Calculated properties

## FrScTe2 [P63/mmc]
SCAN results
unit-cell volume: 295.3 Å³
number of formula units Z: 2
volume per atom: 36.92 Å³

## tin chloride Sn₃Cl₈ [#14]
rVV10 results
unit-cell volume: 603.0 Å³
number of formula units Z: 2
volume per atom: 27.41 Å³

## intermetallic NbRuIrCo [#47]
DFT (r2SCAN) results
unit-cell volume: 55.01 Å³
number of atoms in the cell: 4

## hafnium molybdenum ruthenium silicide Hf₂MoRu₃Si₃ [#38]
DFT (r2SCAN) results
unit-cell volume: 269.1 Å³
number of formula units Z: 2

## intermetallic Nb₃Ru₂Mo₄ [#164]
MACE-MPA-0 (machine-learned potential) results
unit-cell volume: 144.9 Å³
number of formula units Z: 1

## tin lead telluride SnPbTe₂ [#166]
MACE-MPA-0 (machine-learned potential) results
unit-cell volume (hexagonal axes, Z = 3): 409.6 Å³

## C₅H₂BrI₂N [#14]
SevenNet-l3i5+D3(BJ) (machine-learned potential) results
unit-cell volume: 812.3 Å³
number of formula units Z: 4
volume per atom: 18.46 Å³

## magnesium zinc selenide MgZnSe₂ [#160]
DFT (r2SCAN) results
unit-cell volume (hexagonal axes): 587.0 Å³
number of formula units Z: 6

## tin lead silicide Sn₂PbSi₅ [#111]
DFT (PBEsol) results
unit-cell volume: 204.3 Å³
number of formula units Z: 1
volume per atom: 25.54 Å³

## germanium selenide (GeSe) [#44]
DFT (r2SCAN) results
unit-cell volume: 316.1 Å³
number of atoms in the cell: 12
volume per atom: 26.34 Å³

## Sc2Cu2S2TeSe [Cm]
hybrid DFT (HSE06) results
unit-cell volume: 338.1 Å³
number of formula units Z: 2

## Br₆CdSbTl [#149]
DFT (PBEsol) results
unit-cell volume (9 atoms): 313.0 Å³

## WMoS2O2 [Cmmm]
DFT (r2SCAN) results
unit-cell volume: 172.6 Å³
number of formula units Z: 2

## KLaZr2O6 [P4/mmm]
DFT (r2SCAN) results
unit-cell volume: 141.1 Å³
number of formula units Z: 1

## Ni34Zn12N11 [P4/mmm]
DFT (r2SCAN) results
unit-cell volume (57 atoms): 607.6 Å³
volume per atom: 10.66 Å³

## AsIn₅P₄ [#119]
r2SCAN+SOC results
unit-cell volume: 525.2 Å³
number of atoms in the cell: 20
volume per atom: 26.26 Å³

## Be₂ClLaN₂ [#187]
PET-MAD-S 1.6+D3(BJ) (machine-learned potential) results
unit-cell volume (Z = 1): 76.08 Å³
volume per atom: 12.68 Å³

## Be2GeSiP4 [I-4]
r2SCAN+rVV10 results
unit-cell volume (16 atoms): 271.5 Å³
volume per atom: 16.97 Å³

## BaRuIrAs2 [I-4m2]
r2SCAN+rVV10 results
unit-cell volume: 212.4 Å³
number of formula units Z: 2
volume per atom: 21.24 Å³

## CH₄N₂Se [#18]
rVV10 results
unit-cell volume: 188.2 Å³
number of formula units Z: 2

## intermetallic SrPdZn₂In [#44]
DFT (r2SCAN) results
unit-cell volume: 218.1 Å³
number of formula units Z: 2

## intermetallic HfWCu₄ [#216]
PET-OMat-S (machine-learned potential) results
unit-cell volume (Z = 4): 332.5 Å³

## Ca₂LiNTe [#123]
DFT (PBEsol) results
unit-cell volume: 98.73 Å³
number of atoms in the cell: 5

## intermetallic BaCd₃Ga [#107]
r2SCAN+rVV10 results
unit-cell volume: 261.5 Å³
number of atoms in the cell: 10

## GaAs [Cmc21]
PET-OMat-S (machine-learned potential) results
unit-cell volume: 190.5 Å³
number of formula units Z: 4
volume per atom: 23.81 Å³

## intermetallic NbWRuCu₅ [#25]
MACE-MPA-0 (machine-learned potential) results
unit-cell volume: 109.7 Å³
number of formula units Z: 1
volume per atom: 13.71 Å³

## perovskite O₃RhSc
DFT (r2SCAN) results
unit-cell volume: 207.4 Å³
number of formula units Z: 4
volume per atom: 10.37 Å³

## half-Heusler AsIrTi [#216]
DFT (PBEsol) results
unit-cell volume (12 atoms): 202.8 Å³

## indium gallium aluminum nitride InGaAlN₃ [#44]
LAK results
unit-cell volume (Z = 2): 151.7 Å³
volume per atom: 12.65 Å³

## InMg₂O₂P [#139]
MACE-MPA-0 (machine-learned potential) results
unit-cell volume: 175.6 Å³
number of atoms in the cell: 12

## barium manganese tungsten oxide BaMnWO₆ [#149]
BEEF-vdW results
unit-cell volume (9 atoms): 134.6 Å³
volume per atom: 14.96 Å³

## intermetallic GdCu₄In [#216]
DFT (r2SCAN) results
unit-cell volume: 374.2 Å³
number of formula units Z: 4
volume per atom: 15.59 Å³